Computed values

When Au1 Ba1 Ga2 Pd1 (space group P4/nmm) is calculated with r²SCAN, the unit-cell volume (Z = 2) is 220.5 Å³.